Simulation summary

Li5Mn2CrO8 in C2/m / hybrid DFT (HSE06) / sizes of the largest moments within atomic spheres (Mn): 2.62 μB / sizes of the largest moments within atomic spheres (Cr): 2.40 μB
BaBi7Ti6O24 in P1 / hybrid DFT (HSE06) / sizes of the largest moments within atomic spheres (O): 0.26 μB
CoZrBr6 in C2/c / hybrid DFT (HSE06) / sizes of the largest moments within atomic spheres (Co): 2.68 μB
Pa2Se4Cl in Ima2 / hybrid DFT (HSE06) / sizes of the largest moments within atomic spheres (Pa): 0.90 μB
FeGa2F9 in P-3m1 / hybrid DFT (HSE06) / sizes of the largest moments within atomic spheres (Fe): 4.15 μB
Ba2F5 in Ibam / hybrid DFT (HSE06) / sizes of the largest moments within atomic spheres (F): 0.37 μB
Rb6TiF12 in R-3 / hybrid DFT (HSE06) / sizes of the largest moments within atomic spheres (F): 0.34 μB
Cs2HgCoCl6 in Fm-3m / hybrid DFT (HSE06) / sizes of the largest moments within atomic spheres (Co): 2.67 μB
Mn2UPuO8 in Cmmm / hybrid DFT (HSE06) / sizes of the largest moments within atomic spheres (Mn): 3.73 μB / sizes of the largest moments within atomic spheres (Pu): 2.88 μB / sizes of the largest moments within atomic spheres (U): 0.17 μB / sizes of the largest moments within atomic spheres (O): 0.17 μB
YCrBr6 in C2 / hybrid DFT (HSE06) / sizes of the largest moments within atomic spheres (Cr): 2.93 μB
CsNa2TiCl6 in P1 / hybrid DFT (HSE06) / sizes of the largest moments within atomic spheres (Ti): 0.84 μB
Sr8Ru3N8 in C2/m / hybrid DFT (HSE06) / sizes of the largest moments within atomic spheres (Ru): 0.42 μB / sizes of the largest moments within atomic spheres (N): 0.14 μB
TiOF in P2/m / hybrid DFT (HSE06) / sizes of the largest moments within atomic spheres (Ti): 0.62 μB
Zr4Co4Ge7 in I4/mmm / hybrid DFT (HSE06) / sizes of the largest moments within atomic spheres (Co): 1.14 μB
Rb2Cu2MnCl6 in C2/m / hybrid DFT (HSE06) / sizes of the largest moments within atomic spheres (Mn): 4.48 μB
TlAgIrBr6 in P312 / hybrid DFT (HSE06) / sizes of the largest moments within atomic spheres (Ir): 0.17 μB / sizes of the largest moments within atomic spheres (Ag): 0.12 μB / sizes of the largest moments within atomic spheres (Tl): 0.10 μB